Calculated properties

DFT-r2SCAN predicts that Hf3Ru2Ni in P4/mmm has a conventional cell volume (Z = 1) of 99.10 Å³.
DFT-r2SCAN predicts that LaPtZnAl2 in I4mm has a unit cell volume of 198.4 Å³ and a number of formula units Z of 2.
rigid-ion Morse (force field) gives Mg2TiGeO6 in R3 a volume of the unit cell (hexagonal axes) of 307.3 Å³, a number of formula units Z of 3 and a volume per atom of 10.24 Å³.
SevenNet-0 (machine-learned potential) gives ordered Sn0.5Si0.5O2 in P21212 a volume of the conventional unit cell (12 atoms) of 120.2 Å³ and a volume per atom of 10.02 Å³.
r2SCAN+rVV10 gives KSn3Cl7 in C2/m a unit cell volume (Z = 2) of 614.9 Å³.
PET-OMAD-S (machine-learned potential) predicts that ScTaPb3Ge in C2 has a unit cell volume (Z = 2) of 265.5 Å³.
DFT-r2SCAN gives Be4P6N12S in P1 a cell volume of 246.6 Å³ and a number of formula units Z of 1.
DFT (LDA) predicts that hexagonal ZnTe in P63mc has a volume of the conventional unit cell of 109.4 Å³, a number of atoms in the cell of 4 and a volume per atom of 27.34 Å³.
rev-vdW-DF2 gives TaIn2F8 in C2/m a volume of the conventional unit cell (22 atoms) of 359.1 Å³.
DFT-r2SCAN predicts that Pb4BiSbBr2 in Cmmm has a cell volume V of 541.2 Å³ and a number of formula units Z of 2.
TM gives HfNbV2C4 in Cmmm a cell volume V of 166.5 Å³, a number of atoms in the cell of 16 and a volume per atom of 10.41 Å³.
rVV10 predicts that ordered Al0.25In0.75Se in P1 has a conventional cell volume of 219.4 Å³, a number of atoms in the cell of 8 and a volume per atom of 27.42 Å³.
DFT-r2SCAN gives MnSe in I-4m2 a unit cell volume of 99.72 Å³ and a number of formula units Z of 2.
DFT-r2SCAN predicts that Sc5SiSb4 in Cmcm has a cell volume V (40 atoms) of 960.0 Å³.
rSCAN predicts that wurtzite BeTe in P63mc has a unit cell volume of 90.32 Å³ and a number of atoms in the cell of 4.
rev-vdW-DF2 gives HgIn2S4 in Fd-3m a unit cell volume (Z = 8) of 1322 Å³.
r2SCAN+rVV10 predicts that NiTa2Te5 in Cmcm has a cell volume V of 860.2 Å³ and a number of formula units Z of 4.
SOGGA predicts that ZrVNbSb in I4/mmm has a volume of the conventional unit cell of 289.9 Å³ and a number of formula units Z of 4.
DFT-PBEsol predicts that LiLa2O3 in Immm has a unit-cell volume of 167.5 Å³ and a number of formula units Z of 2.
DFT-PBEsol predicts that TeS3 in R-3c has a unit cell volume (hexagonal axes, 24 atoms) of 481.1 Å³.
DFT-PBEsol gives Ti4VN5 in Immm a conventional cell volume (20 atoms) of 182.6 Å³ and a volume per atom of 9.132 Å³.
DFT-r2SCAN gives Cu2SiTe2Se in Cmc21 a unit-cell volume of 578.9 Å³ and a number of formula units Z of 4.
rVV10 predicts that W3Mo2S5Se5 in Cm has a conventional cell volume of 599.4 Å³ and a number of formula units Z of 2.
EAM (force field) predicts that TiPt4 in I4/m has a volume of the conventional unit cell (10 atoms) of 153.8 Å³.